Simulation summary

Tl4SSe [C2/m]
functional: LDA
computed energy gap: 0.00 eV